Simulation summary

When In3Nb2Y4C3 (C2/c, #15) is calculated with r²SCAN, the Nb–C nearest-neighbor distance is 2.14 Å, the Y–C nearest-neighbor distance is 2.48 Å and the shortest In–In bond length is 2.94 Å.
We ran r²SCAN on Pd5PtIn2 (Pbam) and found that its spectral reflectance R(λ) at 450 nm is 60 %, its spectral reflectance R(λ) at 550 nm is 67 %, its spectral reflectance R(λ) at 633 nm is 68 % and its spectral reflectance R(λ) at 650 nm is 67 %.